First-principles data

Formula & Space group & Case & expt. & Functional & Remark & Result \\
\hline
MgPaF$_{6}$ & I4/m & - & - & r²SCAN & - & μ_0M_s 0.082 T \\
CsScVBr$_{6}$ & P312 & - & - & r2SCAN+U+rVV10 & - & Weiss temperature 2.6 K \\
RbCe$_{2}$Br$_{8}$ & P-1 & - & - & r2SCAN+U & - & mean energy of the filled bromine 4p states measured from the Fermi level -1.78 eV \\
Mn$_{2}$Rh$_{3}$Ge & P-3m1 & - & - & GGA-PBEsol & without LO-TO splitting & ω$_{max}$(Γ) 263 cm-1 \\
triclinic Ac$_2$CrO$_8$Te & #2 & - & - & r²SCAN & - & formation energy relative to the convex hull 129 meV atom⁻¹; cohesive energy 5.46 eV atom⁻¹; ρ 7.07 g/cm3; SOC-corrected formation energy -2.492 eV atom⁻¹ \\
Co2FeSi & Fm-3m & - & saturation moment per atom = 1.5 μB (L2_1 Heusler) & HSEsol & - & net magnetization 1.50 Bohr magnetons per atom \\
trirutile Cr$_{2}$WO$_{6}$ & - & - & - & r2SCAN+U & - & m* of holes parallel to the (001) plane 4.8 m_e; m*$_{h}$,∥c 16 m_e \\
TlGaF6 & R-3 & - & - & DD-r2SCANH with spin-orbit coupling & - & calculated band gap 7.66 eV \\
Mg4CuAg2 & R-3m & - & - & r²SCAN & - & imaginary part of the dielectric constant due to interband transitions at 0.5 eV 69; imaginary part of the dielectric constant due to interband transitions at 0.75 eV 72; imaginary part of the dielectric constant due to interband transitions at 1 eV 51; imaginary part of the dielectric constant due to interband transitions at 1.25 eV 25; imaginary part of the dielectric constant due to interband transitions at 1.5 eV 13; imaginary part of the dielectric constant due to interband transitions at 2 eV 10 \\
Sn2TiTe2Se4 & C2/m & -1% biaxial strain in the (001) plane & - & HSE & - & electronic DOS in a window of about ±0.2 eV centered on the Fermi energy 0.140 states/eV per atom \\
Nb$_{4}$C$_{3}$As & P6$_{3}$/mmc & - & - & r²SCAN & - & avg. Bader vol. (Nb) 11.7 Å³; avg. Bader vol. (C) 11.8 Å³; avg. Bader vol. (As) 19.6 Å³ \\
Ca$_{6}$RuO$_{8}$ & Fm-3m & - & - & PBEsol+U & without LO-TO splitting & ω$_{max}$(Γ) 551 cm-1 \\
La$_{6}$C$_{2}$NCl$_{3}$ & C2/m & - & - & r²SCAN & - & average Bader charge of La 1.45 e; average Bader charge of C -2.09 e; average Bader charge of N -1.86 e; average Bader charge of Cl -0.88 e \\
Hg$_{3}$S$_{2}$Se & Cc & (010) slab, 19.0 Å film & - & r²SCAN & - & nearest-neighbor distance averaged over all atoms 2.549 Å; film thickness t from the outermost nuclear positions 17.45 Å; shortest interatomic distance 2.485 Å \\
double perovskite strontium copper tellurate & - & at 300 K & - & r²SCAN & - & Λ$_{median}$ of heat-carrying phonons 11 nm; median group velocity of heat-carrying phonons 2.6 km s⁻¹; κ-weighted median phonon relaxation time 4.1 ps \\
ZnSnSb2 & P-4m2 & - & - & r2SCAN+rVV10 & - & mean energy of the filled antimony 5s states measured from the Fermi level -9.52 eV; Sb 5p electron count per atom (filled states) 3.8; mean energy of the filled antimony 5p states measured from the Fermi level -2.77 eV \\
Ta$_{3}$Pd$_{2}$ & I4/mmm & -3% biaxial strain in the (100) plane & - & PET-OMAD-S (machine-learned potential) & - & E$_{strain}$ 12.36 meV atom⁻¹; average in-plane normal stress (+ tensile, − compressive) -4.056 GPa \\
monolayer hafnium trisulfide stacked on monolayer MoTeSe & - & - & - & r2SCAN+rVV10 & - & interlayer binding energy 17.5 meV Å⁻²; van der Waals gap 3.43 Å; dipole-induced potential step at the interface -0.0371 eV \\
aluminum monophosphide & P4$_{2}$/mnm & (100) slab & - & r²SCAN & - & surface ionization potential (IP) 5.95 eV \\
La2SiO5 & C2/c & N on O's site, site 8f at 0.12 0.22 0.31, in the growth that favours it most & - & r2SCAN with HSE06 band edges & - & E$_{f}$(q = 0, E$_{F}$ = E$_{VBM}$) 2.20 eV; E$_{f}$(q = -1, E$_{F}$ = E$_{VBM}$) 4.42 eV \\
K2Mg(SO4)2·2H2O & P-1 & - & - & r²SCAN & - & d$_{NN}$(H–O) 0.98 Å; d$_{NN}$(S–O) 1.45 Å; d$_{NN}$(Mg–O) 2.03 Å; d$_{NN}$(K–O) 2.74 Å \\
NiGaO$_{3}$ & P-1 & at 600 K & - & r2SCAN+U & - & third- to second-order force ratio F$_{3}$/F$_{2}$ in percent at classical thermal displacements 20; 4ph percentage of the scattering rate of heat-carrying modes 8; coherence contribution to lattice thermal conductivity in percent 9 \\
B2 cerium monotelluride & - & - & - & r2SCAN+rVV10 & - & Ce 5d electron count per atom (filled states) 2.2; Ce 4f electron count per atom (filled states) 1.2; mean energy of the filled cerium 4f states measured from the Fermi level -0.81 eV; Te 5s electron count per atom (filled states) 1.6; mean energy of the filled tellurium 5s states measured from the Fermi level -11.93 eV; Te 5p electron count per atom (filled states) 4.4 \\
AgNiI$_{4}$ & C2 & - & - & GGA-PBEsol & - & maximum spin magnetic moment on a single atom 1.113 Bohr magnetons \\
MgTiRuIr & F-43m & +2% biaxial strain in the (111) plane & - & LDA+SOC & - & electronic DOS in a window of about ±0.2 eV centered on the Fermi energy 0.742 states/eV per atom; average band velocity magnitude at E$_{F}$ 4.024 10⁵ m/s \\
Ba$_{3}$BP$_{3}$O$_{12}$ & Ibca & at 300 K & - & r²SCAN & - & a-axis lattice thermal conductivity of a single 100 nm grain 1.0 W/(m K); intragranular κ$_{lat}$ along the b axis (grain size 100 nm) 0.80 W/(m K); κ$_{L}$ along c in a single 100 nm grain 0.65 W/(m K) \\
CoMnP2O7 & P1 & - & - & r2SCAN+U and HSE06 & signs depend on the cell's orientation & piezoelectric charge coefficient d21 -0.8 pC/N; piezoelectric charge coefficient d22 2.9 pC/N; piezoelectric charge coefficient d23 -3.6 pC/N; piezoelectric charge coefficient d24 1.2 pC/N; piezoelectric charge coefficient d25 2.7 pC/N; piezoelectric charge coefficient d26 0.6 pC/N \\
α-quartz silicon(IV) oxide & P3$_{2}$21 & ($\mathrm{Zr_{Si}}$–$\mathrm{O_{i}}$) defect complex & - & HSE & shallow levels aren't counted & maximum stable charge 2 e; lowest stable charge state q$_{min}$ -2 e \\
Li2ZnGeO4 & Pc & neutral O vacancy & - & HSE & - & change in net spin moment caused by a single vacancy 0.00 Bohr magnetons \\
Ir$_{2}$CuInB & P4/mmm & 193Ir Mössbauer parameters & - & r²SCAN & - & isomer shift at Ir nuclei with respect to a metallic Ir absorber -0.91 mm/s \\
NiSb$_{2}$F$_{8}$ & C2/c & - & - & r2SCAN+U & - & electron effective mass at 9° from the a axis 14 m_e; electron effective mass along a direction 9° from the reciprocal axis c* 20 m_e; electron effective mass along b 39 m_e \\
LiSr3TaO6 & R-3c & - & - & r²SCAN & - & optical permittivity ε$_{opt}$ 3.69; vibrational part of the static dielectric constant 16.9; index of refraction 1.92; n$_{max}$ − n$_{min}$ 0.021; sub-bandgap reflectance 0.099; α$_{el}$ 17.5 Å³ per formula unit \\